DFT results

La₂Pt₄ZnSi₃ [No. 115]
functional: r2SCAN meta-GGA
density of states at the Fermi energy including spin-orbit interaction: 0.48 per eV per atom
E_coh (SOC): 5.49 eV atom⁻¹

Mg₂PtAg [No. 225]
functional: r2SCAN meta-GGA
D(E) averaged from about 0.2 eV below to about 0.2 eV above EF: 0.301 states/eV per atom
avg. Fermi velocity vF: 10.92 10⁵ m/s
G_Hill: 36.62 GPa
E_Hill: 98.01 GPa
second-order elastic constant C11: 121.2 GPa
second-order elastic constant C12: 90.88 GPa

Na₂SnF₆ [No. 136]
functional: r2SCAN meta-GGA
V/N: 14.2 Å^3/atom

CsCl-type YAl
functional: r2SCAN meta-GGA
average Bader charge of Y: 1.34 e
average Bader charge of Al: -1.34 e